Computed values

| Formula | Space group | Theory | Result |
|---|---|---|---|
| Nb₂C | No. 62 | r2SCAN meta-GGA | unit cell volume (12 atoms) 169.0 Å³ |
| MoO2(OH) | Cmc21 | rev-vdW-DF2 | unit cell volume (20 atoms) 210.8 Å³; volume per atom 10.54 Å³ |
| CoAs₃O₉ | No. 9 | PBE+U | unit cell volume 833.6 Å³; number of atoms in the cell 52 |
| CaMg2La | Fm-3m | HISS | unit cell volume (16 atoms) 510.6 Å³ |